Simulation summary

With MS-PBEl, we obtain for Mg4HgS5 (R-3m, No. 166) a median optical transition energy of 6.261 eV.
With HSE06 hybrid DFT, we obtain for BaAgPO4 (I-4) a median optical transition energy of 12.87 eV.
Calculations on Sr2HfPtO6 (Fm-3m, No. 225) (at 10 GPa) with mBJ yield a median optical transition energy of 8.613 eV.
With r2SCAN meta-GGA, we obtain for HfZrSi2C4 (P3m1, No. 156) (+3% (0001) biaxial strain) a median optical transition energy of 4.612 eV, an energy relative to the unstrained structure of 22.79 meV per atom and a mean in-plane stress σ∥ (positive = tensile) of 8.839 GPa.
With HSE06 hybrid DFT, we obtain for BaMg2Sb2 (I4/mmm, No. 139) a median optical transition energy of 3.804 eV.
With GGA-PBEsol, we obtain for Ga2GeO5 (Pnnm, No. 58) a median optical transition energy of 9.615 eV.
Calculations on germanium oxide (GeO2) (Ama2, No. 40) with HSE06+BSE yield a median optical transition energy of 9.370 eV.
Calculations on Pb3CdSe4 (Amm2, No. 38) (at 4 GPa) with r2SCAN meta-GGA yield a median optical transition energy of 3.070 eV.
Calculations on lanthanum trifluoride (LaF3) (P6_3/mmc, No. 194) (uniaxial strain ε = +1% along [0001]) with GGA-PBEsol yield a median optical transition energy of 11.27 eV, an energy relative to the unstrained structure of 0.715 meV per atom and an applied uniaxial stress (σ > 0 for tension) of 2.180 GPa.
With HSE06 hybrid DFT, we obtain for rhombohedral lead zirconium oxide (R3c, No. 161) a median optical transition energy of 7.446 eV.